DFT results

| Formula | Symmetry | Case | Functional | Electronic heat capacity coefficient [mJ/(mol K²)] |
|---|---|---|---|---|
| La-Pd-Sn compound LaPd4Sn6 | - | slab model of the (001) surface, about 10 Å thick (on the ordered crystal's own axes) | PBEsol+DMFT | 10.70 |
| hafnium tungsten vanadium nitride (HfWVN3) | Imm2 | - | PBEsol+DMFT | 8.532 |